{"formula": "Y12Ge5S28", "sg": "P1", "xc": "r2SCAN", "electrons per atom (filled shells, Y 4d)": 1.7, "electrons per atom (filled shells, Ge 4s)": 1.2, "band centre from the valence band top (filled shells, Ge 4s) [eV]": -9.93, "electrons per atom (filled shells, Ge 4p)": 2.2, "electrons per atom (filled shells, S 3p)": 4.7, "band centre from the valence band top (filled shells, S 3p) [eV]": -2.24}
{"formula": "SrCuZn2Ga", "sg": "Imm2", "xc": "r2SCAN", "electrons per atom (filled shells, Cu 3d)": 9.8, "band centre from the Fermi level (filled shells, Cu 3d) [eV]": -3.10, "electrons per atom (filled shells, Zn 3d)": 10, "band centre from the Fermi level (filled shells, Zn 3d) [eV]": -7.39, "electrons per atom (filled shells, Ga 4s)": 1.6, "band centre from the Fermi level (filled shells, Ga 4s) [eV]": -6.14}
{"formula": "La2Pd3Sn2", "sg": "C2/m", "xc": "r2SCAN", "electrons per atom (filled shells, Sn 5s)": 1.4, "band centre from the Fermi level (filled shells, Sn 5s) [eV]": -7.47, "electrons per atom (filled shells, Sn 5p)": 2.7, "band centre from the Fermi level (filled shells, Sn 5p) [eV]": -2.49}
{"formula": "Cs2Pa3UO12", "sg": "R-3m", "xc": "r2SCAN", "electrons per atom (filled shells, Cs 5p)": 6.0, "band centre from the Fermi level (filled shells, Cs 5p) [eV]": -6.79, "electrons per atom (filled shells, Pa 6d)": 1.6, "band centre from the Fermi level (filled shells, Pa 6d) [eV]": -2.74, "electrons per atom (filled shells, Pa 5f)": 1.5, "band centre from the Fermi level (filled shells, Pa 5f) [eV]": -1.51}